Simulation summary

crystal & space group & theory & result \\
\hline
Ti$_{4}$Ge$_{2}$SnPb & #10 & MACE-MPA-0 (machine-learned potential) & unit cell volume (Z = 1) 153.7 Å³ \\
La4N2O3 & C2/m & r²SCAN & unit cell volume (Z = 2) 347.2 Å³ \\
wurtzite indium(III) arsenide & - & GGA-PBEsol & unit cell volume 112.2 Å³; number of atoms in the cell 4 \\
CeAuSb & P63/mmc & r²SCAN & unit cell volume (12 atoms) 317.0 Å³; volume per atom 26.42 Å³ \\